Computed values

DFT-PBEsol predicts that Na2O [Pn-3m] has a unit cell volume (6 atoms) of 124.8 Å³.
DFT-PBEsol predicts that LaAs3O8 [Cm] has a conventional cell volume (24 atoms) of 301.7 Å³ and a volume per atom of 12.57 Å³.